Task: estimate the DFT (r2SCAN) result for PoO2 [Fm-3m].
Answer: mean electron mass 0.32 m_e

Task: estimate the r²SCAN+U result for RbWO(P₂O₇) [P2₁/c].
Answer: mean electron mass 12.00 m_e